Calculated properties

formula & space group & system & theory & Mn²⁺ emission energy (r2SCAN+U) [eV] \\
\hline
Cd$_{2}$GaLiS$_{4}$ & I$\bar{4}$2m & - & r²SCAN+U, scaled to measurement & 2.23 \\
Ca$_{7}$InKO$_{42}$Sn$_{6}$Te$_{7}$ & P3 & ion: Mn2+ & r²SCAN+U, scaled to measurement & 2.51 \\